First-principles data

ZrSiTe (zirconium silicon telluride) (No. 129), holes in the valence band by r2SCAN + spin-orbit coupling (remark: The undoped crystal's own electrons and holes change the coefficient by 10 μV/K or more up to 10²¹ per cm³ at 300 K, up to 10²¹ at 600 K and up to 10²¹ at 900 K, and the second set's often at heavier doping and lower temperature too. Those values, of which some even have their sign reversed, hang on the overlap, and on giving electrons and holes the same relaxation time. r2SCAN can close a real gap. HSE06 gives these bands no gap) -> Seebeck coefficient (1e+20 cm⁻³ doping, 300 K) -5 uV/K, Seebeck coefficient (1e+21 cm⁻³ doping, 300 K) -11 uV/K
zavaritskite (bismuth oxyfluoride), free carriers (electrons) by r2SCAN + spin-orbit coupling -> Seebeck coefficient (1e+18 cm⁻³ doping, 300 K) -442 uV/K, Seebeck coefficient (1e+19 cm⁻³ doping, 300 K) -248 uV/K, Seebeck coefficient (1e+20 cm⁻³ doping, 300 K) -89 uV/K, Seebeck coefficient (1e+21 cm⁻³ doping, 300 K) -21 uV/K
Y3AlC3 (No. 51), holes in the valence band by r2SCAN + spin-orbit coupling (remark: The undoped crystal's own electrons and holes change the coefficient by 10 μV/K or more up to 10²¹ per cm³ at 300 K, up to 10²¹ at 600 K and up to 10²¹ at 900 K, and the second set's often at heavier doping and lower temperature too. Those values, of which some even have their sign reversed, hang on the overlap, and on giving electrons and holes the same relaxation time. r2SCAN can close a real gap. HSE06 gives these bands no gap) -> Seebeck coefficient (1e+18 cm⁻³ doping, 300 K) 2 uV/K, Seebeck coefficient (1e+19 cm⁻³ doping, 300 K) 2 uV/K, Seebeck coefficient (1e+20 cm⁻³ doping, 300 K) 2 uV/K, Seebeck coefficient (1e+21 cm⁻³ doping, 300 K) -1 uV/K
macedonite (lead titanate), free carriers (electrons) by HSE06 + spin-orbit coupling -> Seebeck coefficient (1e+18 cm⁻³ doping, 300 K) -605 uV/K, Seebeck coefficient (1e+19 cm⁻³ doping, 300 K) -407 uV/K, Seebeck coefficient (1e+20 cm⁻³ doping, 300 K) -210 uV/K, Seebeck coefficient (1e+21 cm⁻³ doping, 300 K) -45 uV/K
B20 osmium monosilicide, free carriers (electrons) by r2SCAN + spin-orbit coupling (remark: The undoped crystal's own electrons and holes change the coefficient by 10 μV/K or more up to 10¹⁸ per cm³ at 300 K, up to 10²⁰ at 600 K and up to 10²¹ at 900 K, and the second set's often at heavier doping and lower temperature too. Those values, of which some even have their sign reversed, hang on the gap, and on giving electrons and holes the same relaxation time. HSE06 gives these bands a gap of 0.77 eV) -> Seebeck coefficient (1e+18 cm⁻³ doping, 300 K) -423 uV/K, Seebeck coefficient (1e+19 cm⁻³ doping, 300 K) -475 uV/K, Seebeck coefficient (1e+20 cm⁻³ doping, 300 K) -286 uV/K, Seebeck coefficient (1e+21 cm⁻³ doping, 300 K) -121 uV/K
pabstite (BaSnSi3O9), free carriers (electrons) by HSE06 + spin-orbit coupling -> Seebeck coefficient (1e+18 cm⁻³ doping, 300 K) -408 uV/K, Seebeck coefficient (1e+19 cm⁻³ doping, 300 K) -217 uV/K, Seebeck coefficient (1e+20 cm⁻³ doping, 300 K) -67 uV/K
ZrSn2Se4 (No. 55), free carriers (electrons) by HSE06 + spin-orbit coupling -> Seebeck coefficient (1e+18 cm⁻³ doping, 300 K) -610 uV/K, Seebeck coefficient (1e+19 cm⁻³ doping, 300 K) -412 uV/K, Seebeck coefficient (1e+20 cm⁻³ doping, 300 K) -220 uV/K, Seebeck coefficient (1e+21 cm⁻³ doping, 300 K) -34 uV/K
orthorhombic beryllium silicon nitride, holes in the valence band by r2SCAN + spin-orbit coupling -> Seebeck coefficient (1e+18 cm⁻³ doping, 300 K) 633 uV/K, Seebeck coefficient (1e+19 cm⁻³ doping, 300 K) 437 uV/K, Seebeck coefficient (1e+20 cm⁻³ doping, 300 K) 254 uV/K, Seebeck coefficient (1e+21 cm⁻³ doping, 300 K) 109 uV/K
chalcopyrite copper aluminum disulfide, free carriers (electrons) by HSE06 + spin-orbit coupling -> Seebeck coefficient (1e+18 cm⁻³ doping, 300 K) -426 uV/K, Seebeck coefficient (1e+19 cm⁻³ doping, 300 K) -236 uV/K, Seebeck coefficient (1e+20 cm⁻³ doping, 300 K) -105 uV/K, Seebeck coefficient (1e+21 cm⁻³ doping, 300 K) -34 uV/K
Ba3SrTa2O9 (No. 164), holes in the valence band by r2SCAN + spin-orbit coupling -> Seebeck coefficient (1e+18 cm⁻³ doping, 300 K) 767 uV/K, Seebeck coefficient (1e+19 cm⁻³ doping, 300 K) 569 uV/K, Seebeck coefficient (1e+20 cm⁻³ doping, 300 K) 372 uV/K, Seebeck coefficient (1e+21 cm⁻³ doping, 300 K) 179 uV/K
ScGeF7 (No. 11), holes in the valence band by r2SCAN + spin-orbit coupling (remark: The holes are so heavy that they may hop rather than move in bands, which the calculation assumes) -> Seebeck coefficient (1e+18 cm⁻³ doping, 300 K) 703 uV/K, Seebeck coefficient (1e+19 cm⁻³ doping, 300 K) 504 uV/K, Seebeck coefficient (1e+20 cm⁻³ doping, 300 K) 308 uV/K, Seebeck coefficient (1e+21 cm⁻³ doping, 300 K) 128 uV/K
YbZnPb (No. 186), free carriers (electrons) by r2SCAN + spin-orbit coupling (remark: The undoped crystal's own electrons and holes change the coefficient by 10 μV/K or more up to 10²¹ per cm³ at 300 K, up to 10²¹ at 600 K and up to 10²¹ at 900 K, and the second set's often at heavier doping and lower temperature too. Those values hang on the overlap, and on giving electrons and holes the same relaxation time. r2SCAN can close a real gap) -> Seebeck coefficient (1e+18 cm⁻³ doping, 300 K) -57 uV/K, Seebeck coefficient (1e+19 cm⁻³ doping, 300 K) -57 uV/K, Seebeck coefficient (1e+20 cm⁻³ doping, 300 K) -56 uV/K, Seebeck coefficient (1e+21 cm⁻³ doping, 300 K) -42 uV/K
β-calcium nitride, free carriers (electrons) by HSE06 + spin-orbit coupling -> Seebeck coefficient (1e+18 cm⁻³ doping, 300 K) -335 uV/K, Seebeck coefficient (1e+19 cm⁻³ doping, 300 K) -153 uV/K, Seebeck coefficient (1e+20 cm⁻³ doping, 300 K) -43 uV/K
Ca5Nb4O15 (P-3m1), holes by r2SCAN + spin-orbit coupling -> Seebeck coefficient (1e+18 cm⁻³ doping, 300 K) 660 uV/K, Seebeck coefficient (1e+19 cm⁻³ doping, 300 K) 464 uV/K, Seebeck coefficient (1e+20 cm⁻³ doping, 300 K) 285 uV/K, Seebeck coefficient (1e+21 cm⁻³ doping, 300 K) 162 uV/K
ZnBeSi2N4 (No. 82), holes in the valence band by HSE06 + spin-orbit coupling -> Seebeck coefficient (1e+18 cm⁻³ doping, 300 K) 708 uV/K, Seebeck coefficient (1e+19 cm⁻³ doping, 300 K) 510 uV/K, Seebeck coefficient (1e+20 cm⁻³ doping, 300 K) 317 uV/K, Seebeck coefficient (1e+21 cm⁻³ doping, 300 K) 160 uV/K
Ba2TiS4 (No. 62), free carriers (electrons) by HSE06 + spin-orbit coupling -> Seebeck coefficient (1e+18 cm⁻³ doping, 300 K) -456 uV/K, Seebeck coefficient (1e+19 cm⁻³ doping, 300 K) -263 uV/K, Seebeck coefficient (1e+20 cm⁻³ doping, 300 K) -103 uV/K, Seebeck coefficient (1e+21 cm⁻³ doping, 300 K) -47 uV/K
ordered Hg0.25Cd0.75Se (No. 215), free carriers (electrons) by HSE06 + spin-orbit coupling -> Seebeck coefficient (1e+18 cm⁻³ doping, 300 K) -187 uV/K, Seebeck coefficient (1e+19 cm⁻³ doping, 300 K) -60 uV/K
TlC3H2Se (No. 2), holes in the valence band by HSE06 + spin-orbit coupling -> Seebeck coefficient (1e+18 cm⁻³ doping, 300 K) 583 uV/K, Seebeck coefficient (1e+19 cm⁻³ doping, 300 K) 386 uV/K, Seebeck coefficient (1e+20 cm⁻³ doping, 300 K) 196 uV/K, Seebeck coefficient (1e+21 cm⁻³ doping, 300 K) 53 uV/K
half-Heusler TaPtGa, holes in the valence band by r2SCAN + spin-orbit coupling (remark: The undoped crystal's own electrons and holes change the coefficient by 10 μV/K or more up to 10¹⁸ per cm³ at 900 K, and the second set's often at heavier doping and lower temperature too. Those values hang on the gap, and on giving electrons and holes the same relaxation time. HSE06 gives these bands a gap of 1.49 eV) -> Seebeck coefficient (1e+18 cm⁻³ doping, 300 K) 556 uV/K, Seebeck coefficient (1e+19 cm⁻³ doping, 300 K) 359 uV/K, Seebeck coefficient (1e+20 cm⁻³ doping, 300 K) 175 uV/K, Seebeck coefficient (1e+21 cm⁻³ doping, 300 K) 64 uV/K
trigonal lithium hexafluorozirconate, holes in the valence band by r2SCAN + spin-orbit coupling (remark: The holes are so heavy that they may hop rather than move in bands, which the calculation assumes) -> Seebeck coefficient (1e+18 cm⁻³ doping, 300 K) 884 uV/K, Seebeck coefficient (1e+19 cm⁻³ doping, 300 K) 686 uV/K, Seebeck coefficient (1e+20 cm⁻³ doping, 300 K) 488 uV/K, Seebeck coefficient (1e+21 cm⁻³ doping, 300 K) 294 uV/K
SrTa2O6 (P-31m), holes by r2SCAN + spin-orbit coupling -> Seebeck coefficient (1e+18 cm⁻³ doping, 300 K) 745 uV/K, Seebeck coefficient (1e+19 cm⁻³ doping, 300 K) 547 uV/K, Seebeck coefficient (1e+20 cm⁻³ doping, 300 K) 350 uV/K, Seebeck coefficient (1e+21 cm⁻³ doping, 300 K) 157 uV/K
Ga2GeO5 (No. 58), free carriers (electrons) by r2SCAN + spin-orbit coupling -> Seebeck coefficient (1e+18 cm⁻³ doping, 300 K) -346 uV/K, Seebeck coefficient (1e+19 cm⁻³ doping, 300 K) -162 uV/K, Seebeck coefficient (1e+20 cm⁻³ doping, 300 K) -45 uV/K
laffittite (AgHgAsS3), free carriers (electrons) by r2SCAN + spin-orbit coupling -> Seebeck coefficient (1e+18 cm⁻³ doping, 300 K) -448 uV/K, Seebeck coefficient (1e+19 cm⁻³ doping, 300 K) -253 uV/K, Seebeck coefficient (1e+20 cm⁻³ doping, 300 K) -87 uV/K, Seebeck coefficient (1e+21 cm⁻³ doping, 300 K) -32 uV/K
cubic double perovskite barium magnesium tungstate, holes in the valence band by HSE06 + spin-orbit coupling -> Seebeck coefficient (1e+18 cm⁻³ doping, 300 K) 753 uV/K, Seebeck coefficient (1e+19 cm⁻³ doping, 300 K) 555 uV/K, Seebeck coefficient (1e+20 cm⁻³ doping, 300 K) 358 uV/K, Seebeck coefficient (1e+21 cm⁻³ doping, 300 K) 171 uV/K